DFT results

1. Ba2RuSnO6 (Fm-3m): SevenNet-0 (machine-learned potential) cell volume 569.1 Å³, number of atoms in the cell 40
2. Ta2TiSi3C6 (P3m1): HSE06 cell volume 143.9 Å³, number of atoms in the cell 12
3. cadmium silicon diphosphide (I-42d): r2SCAN unit cell volume (16 atoms) 339.9 Å³, volume per atom 21.24 Å³
4. Na2Gd2MgSi4O12F2 (P2_1/c): r2SCAN cell volume 556.1 Å³, number of atoms in the cell 46, volume per atom 12.09 Å³